When FeIr2 in P-3m1 is calculated with DFT-r2SCAN, the plasma frequency is 6.15 eV, the rms Fermi velocity is 4.11 ×10⁵ m/s, the resistivity times mean free path is 6.30 ×10⁻¹⁶ Ω m², the lowest plasma frequency is 3.71 eV, the highest plasma frequency is 7.06 eV and the resistivity times mean free path along best axis is 5.07 ×10⁻¹⁶ Ω m².

When the (010) surface of BaC2 in C2/c (9.4 Å film) is calculated with DFT-HSE06, the surface electron affinity is 1.60 eV.

We ran DFT (LDA) on TaNb4 in I4/mmm and found that its density of states within about 0.2 eV of the Fermi level is 1.503 states/eV per atom.

We ran r2SCAN with HSE06 band edges on N_O in indium disilicate in C2/m, #12 (site 8j at 0.23 0.16 0.22) (remark: further charges may be stable) and found that its zero phonon line (hole capture at charge -1) is 2.91 eV, its relaxation energy (hole capture at charge -1) is 1.15 eV, its mean phonon energy (hole capture at charge -1) is 69 meV, its lower bound on the Huang Rhys factor (hole capture at charge -1) is 16.6 and its emission peak if radiative (hole capture at charge -1) is 1.76 eV.

When Co5Al6 in Immm, #71 is calculated with DFT-r2SCAN (remark: the magnetic order is undecided), the largest atomic moment is 0.52 μB, the magnetisation is 0.00 T, the size of the spin polarisation at Fermi level is 0.00 % and the lead of parallel spins over the best other order is -3 meV per magnetic atom.

We ran r2SCAN+U on K2TlUCl6 in C2/m, #12 and found that its magnetic moment is 0.30 μB/atom.

We ran a dielectric-dependent hybrid with spin–orbit coupling on the β-Al0.5In0.25Ga1.25O3/β-Al0.25Ga1.75O3 heterojunction (substrate: β-Al0.25Ga1.75O3(−201)) and found that its electron barrier from the first layer into the second is -0.082 eV, its calculated first layer's gap is 5.229 eV and its calculated second layer's gap is 5.306 eV.

We ran HSE06 with spin–orbit coupling on the GaAs0.875P0.125/In0.125Ga0.875As heterojunction (substrate: GaAs(001)) and found that its electron barrier from the first layer into the second is -0.215 eV, its hole barrier from the first layer into the second is -0.097 eV, its calculated first layer's gap is 1.401 eV and its calculated second layer's gap is 1.089 eV.

When BaCrN2 in Cmce is calculated with DFT-r2SCAN, the electrons per atom (filled shells, Ba 5p) is 5.9, the band centre from the Fermi level (filled shells, Ba 5p) is -13.87 eV, the electrons per atom (filled shells, Cr 3d) is 4.4, the band centre from the Fermi level (filled shells, Cr 3d) is -3.66 eV, the electrons per atom (filled shells, N 2p) is 4.2 and the band centre from the Fermi level (filled shells, N 2p) is -4.29 eV.

We ran r2SCAN+rVV10 with HSE06 band edges on Mg on In's site in Li2In2SiSe6 in Cc (site 4a at 0.02 0.4 0.31) and found that its transition level above valence band (0/-1) is 0.62 eV and its transition level below conduction band (0/-1) is 1.84 eV.

When Ca3ZnO in Pm-3m, #221 is calculated with DFT-r2SCAN, the bulk modulus is 52 GPa.

When a neutral C vacancy in Mo2Ga2C in P63/mmc (C-rich) is calculated with DFT-r2SCAN, the formation energy is 0.98 eV.